Simulation summary

We ran r2SCAN on Ba5NiAg in C2/c and found that its magnetic moment is 0.32 μB/formula unit. When Be4PoTe3 in No. 160 is calculated with r²SCAN+rVV10, the magnetic moment is 0.00 μB/formula unit. We ran r2SCAN on K2CN2 in C2/m and found that its magnetic moment is 0.00 μB/formula unit. When Mg3CrS4 in No. 140 is calculated with HSE06, the magnetic moment is 0.00 μB/formula unit. We ran r2SCAN on Bi2Ir2O7 in No. 227 and found that its magnetic moment is 0.00 μB/formula unit. When CaLa3Sb4S12 in No. 1 is calculated with r2SCAN, the magnetic moment is 0.00 μB/formula unit. When Cs2Pd3Bi in No. 166 is calculated with r2SCAN, the magnetic moment is 0.00 μB/formula unit. We ran r2SCAN on MgZr4 in No. 87 (remark: the magnetic order is undecided) and found that its magnetic moment is 0.35 μB/formula unit.